Computed values

[mBEEF] ordered FeSn0.5Ge0.5 (Fm-3m, cubic): volume = 13.2 Å³ per atom
[HSE06 + spin-orbit coupling] Ag2HgSiS4 (I-42m, tetragonal): undoped Seebeck coefficient with scattering by density of states (900 K) = -834 μV/K